Pd6CdPb (space group Fm-3m)
functional: DFT-PBEsol
net magnetic moment μ: 0.00 μB/atom

CuZn5 (space group Cmmm)
functional: DFT-r2SCAN
net magnetic moment μ: 0.00 μB/atom

Mn2O(PO4) (space group C2/c)
functional: r2SCAN+U+rVV10
net magnetic moment μ: 0.00 μB/atom

LaNi2AsN (space group Cmcm)
functional: DFT-r2SCAN
net magnetic moment μ: 0.00 μB/atom

NaCaBi (space group P4/nmm)
functional: DFT-PBE
net magnetic moment μ: 0.00 μB/atom

Fr2CeI4Br2 (space group I4/mmm)
functional: r2SCAN+rVV10
net magnetic moment μ: 0.00 μB/atom

cobalt aluminide (space group Pm-3m), fixed RuAl cell
functional: DFT-r2SCAN
net magnetic moment μ: 0.18 μB/atom

CaSiH (space group P-3m1)
functional: r2SCAN+rVV10
net magnetic moment μ: 0.00 μB/atom

MgCd2MnTe4 (space group Pnma)
functional: r2SCAN+rVV10
net magnetic moment μ: 0.00 μB/atom

FeB2O3F2 (space group Cmc21)
functional: r2SCAN+U
net magnetic moment μ: 0.00 μB/atom

SrAgAsO4 (space group Cmcm)
functional: DFT-HSE06
net magnetic moment μ: 0.00 μB/atom

manganese carbodiimide (space group F222)
functional: DFT-r2SCAN
net magnetic moment μ: 0.00 μB/atom

Tl4MoO5 (space group P31c)
functional: DFT-r2SCAN
net magnetic moment μ: 0.00 μB/atom

CaEuSnCl6 (space group P-6)
functional: r2SCAN+rVV10
remark: the magnetic order is undecided
net magnetic moment μ: 0.78 μB/atom

RbAuF2 (space group I4/mcm)
functional: DFT-r2SCAN
net magnetic moment μ: 0.00 μB/atom

CsZnScS3 (space group Cmcm)
functional: r2SCAN+rVV10
net magnetic moment μ: 0.00 μB/atom

SrBeH4 (space group I41/amd)
functional: DFT-r2SCAN
net magnetic moment μ: 0.00 μB/atom

Ca5Pd6Ge6 (space group Im-3m)
functional: DFT-r2SCAN
net magnetic moment μ: 0.00 μB/atom

SrThAs2 (space group R-3m)
functional: DFT-r2SCAN
net magnetic moment μ: 0.00 μB/atom

aluminum oxyiodide (space group Pmmn)
functional: r2SCAN+D4
net magnetic moment μ: 0.00 μB/atom

Cs2Hg3Se4 (space group C222)
functional: r2SCAN+rVV10
net magnetic moment μ: 0.00 μB/atom

LiTlC4O4 (space group I-4)
functional: DFT-r2SCAN
net magnetic moment μ: 0.00 μB/atom

BaSm2PtO5 (space group P4/mbm)
functional: DFT-PBE
remark: 4f moments left out
net magnetic moment μ: 0.00 μB/atom

CsGdO2 (space group P63/mmc)
functional: DFT-r2SCAN
net magnetic moment μ: 0.00 μB/atom

KCu4Sb2Se2 (space group P4/mmm)
functional: r2SCAN+rVV10
net magnetic moment μ: 0.00 μB/atom

Cs3AlICl5 (space group F-43m)
functional: DFT-PBE
net magnetic moment μ: 0.00 μB/atom

Ag2PdTiO6 (space group C2/m)
functional: rev-vdW-DF2
net magnetic moment μ: 0.00 μB/atom

RbKYNbO5 (space group P4/nmm)
functional: DFT-r2SCAN
net magnetic moment μ: 0.00 μB/atom

Er2(C2O4)(HPO3)2·4H2O (space group P-1)
functional: DFT-r2SCAN
remark: 4f moments left out
net magnetic moment μ: 0.00 μB/atom

CsSrBr3 (space group Pnma)
functional: DFT-r2SCAN
net magnetic moment μ: 0.00 μB/atom

Cs4MnS5 (space group P-1)
functional: DFT-r2SCAN
net magnetic moment μ: 0.00 μB/atom

Sr2Mn2ZnAs2O2 (space group I4/mmm)
functional: DFT-r2SCAN
net magnetic moment μ: 0.00 μB/atom